[r²SCAN] GdNi2P2 [I4/mmm], (116) surface: specific surface energy = 1.26 J m-2
[GGA-PBEsol] KRb3Cl4F4 [Amm2], +1.8% shear strain between [001] and [100]: lowest ω_opt(Γ) (< 0 if imaginary) = 48.23 cm^-1
[GGA-PBEsol] orthorhombic RuNi5Cu2 [Immm]: computed band gap = 0.00 eV
[r²SCAN] GaAlAsP [R3m]: vib. free energy (50 K) = 45 meV/atom, vib. free energy (100 K) = 43 meV/atom, vib. free energy (200 K) = 29 meV/atom, vib. free energy (298 K) = 7 meV/atom, vib. free energy (600 K) = -103 meV/atom, vib. free energy (1000 K) = -307 meV/atom